Computed values

crystal; space group; system; functional; remark; result
tetragonal diiron boride; -; -; r2SCAN; -; electronic DOS at the Fermi energy 0.50 per eV per atom
Ba2CaNAs; P4/mmm; on the lattice of Sr2CaNAs; MS2; -; calculated band gap 0.00 eV
tetragonal Ta3B2(100)/orthorhombic Sc2S3(001); -; -; r²SCAN+rVV10; this method failed a lab check: work of separation; work of separation (WoS) 2.36 J m⁻²
tetragonal ScPd14Au; P4/mmm, no. 123; -; r2SCAN; -; "mean atoms-in-molecules (AIM) basin volume for Sc 9.7 Å^3; mean atoms-in-molecules (AIM) basin volume for Pd 15.5 Å^3; mean atoms-in-molecules (AIM) basin volume for Au 17.0 Å^3"
cubic DyRh3C; Pm-3m, no. 221; holes; HSE06; -; "600 K Seebeck coefficient when doped to 1e+18 carriers per cubic centimeter -11 μV/K; 600 K Seebeck coefficient when doped to 1e+19 carriers per cubic centimeter -11 μV/K; 600 K Seebeck coefficient when doped to 1e+20 carriers per cubic centimeter -10 μV/K; 600 K Seebeck coefficient when doped to 1e+21 carriers per cubic centimeter 32 μV/K"
monoclinic Tl2BaCdF6; P21/c, no. 14; -; r2SCAN; -; formation enthalpy -2.69 eV atom⁻¹
hexagonal Sc2Rh3Si; P63/mmc, no. 194; -; r2SCAN; -; volume per atom 15.6 Å³ per atom
tetragonal AuPbSeF; P4/nmm, no. 129; -; optB88-vdW; -; effective mass of electrons 0.36 m0